| compound | space group | system | functional | remark | result |
|---|---|---|---|---|---|
| BaSn2O3 | No. 15 | hole trapped by its own lattice distortion | r²SCAN | no self-trapped carrier was found | trapping energy 0.00 eV |
| scheelite-type LaAsO4 | - | self-trapped electron polaron | r²SCAN | - | trapping energy 1.19 eV; level below conduction band 3.41 eV; distortion energy 2.22 eV; hopping barrier 0.74 eV |
| La2Zr2O7 | C2/m | self-trapped hole | r²SCAN | - | trapping energy 0.74 eV; level above valence band 2.04 eV; distortion energy 1.30 eV |
| Zn2Te3O8 | No. 15 | self-trapped electron polaron | r²SCAN | - | trapping energy 1.03 eV; level below conduction band 2.72 eV; distortion energy 1.69 eV; hopping barrier 0.51 eV |
| marcasite-type RuSb2 | - | self-trapped electron polaron | r²SCAN | no self-trapped carrier was found | trapping energy 0.00 eV |
| Bi6ZnO7(PO4)2 | No. 5 | hole trapped by its own lattice distortion | r²SCAN | - | trapping energy 0.52 eV; level above valence band 1.87 eV; distortion energy 1.35 eV; hopping barrier 0.22 eV |
| zircon-type BiVO4 | - | hole trapped by its own lattice distortion | r²SCAN | no self-trapped carrier was found | trapping energy 0.00 eV |
| CaGe(BO3)2 | No. 148 | hole trapped by its own lattice distortion | r²SCAN | - | trapping energy 0.85 eV; level above valence band 2.22 eV; distortion energy 1.37 eV; hopping barrier 0.06 eV |
| Sr7Hf(BO3)6 | R-3 | self-trapped electron | r²SCAN | - | trapping energy 0.88 eV; level below conduction band 2.28 eV; distortion energy 1.40 eV |
| CuHg2AlTe4 | No. 31 | hole trapped by its own lattice distortion | r2SCAN+rVV10 | no self-trapped carrier was found | trapping energy 0.00 eV |
| C3H3InO6 | No. 173 | hole trapped by its own lattice distortion | r2SCAN+rVV10 | - | trapping energy 1.08 eV; level above valence band 3.10 eV; distortion energy 2.02 eV |
| calcium ferrite-type MgAl2O4 | No. 62 | self-trapped electron polaron | r²SCAN | no self-trapped carrier was found | trapping energy 0.00 eV |
| BaTe2O6 | Cmcm | self-trapped hole | r²SCAN | - | trapping energy 0.72 eV; level above valence band 1.80 eV; distortion energy 1.08 eV; hopping barrier 0.34 eV |
| Cu3TaTe4 | P-43m | self-trapped electron | r2SCAN+rVV10 | no self-trapped carrier was found | trapping energy 0.00 eV |
| NdBi2O4Br | P4/mmm | self-trapped electron | r²SCAN | no self-trapped carrier was found | trapping energy 0.00 eV |
| BaCuScS3 | No. 63 | self-trapped electron polaron | r²SCAN | no self-trapped carrier was found | trapping energy 0.00 eV |